First-principles data

MgSbF₅ in P1̄, no. 2, at the lattice parameters of MgAuF₅
functional: PBEsol
isotropic shear modulus μ (Hill approximation): 13.62 GPa
Young's modulus E in the Hill approximation: 35.91 GPa
Poisson's ratio (Hill): 0.318
polycrystalline longitudinal elastic wave velocity v_l: 3.514 km s⁻¹
shear sound speed (polycrystalline): 1.815 km s⁻¹
Debye temperature from elastic wave velocities: 252.1 K

Au₂PbS₄ in I4₁/a, no. 88
functional: r2SCAN
normalized first moment of the occupied S 3p projected density of states about the VBM: -2.86 eV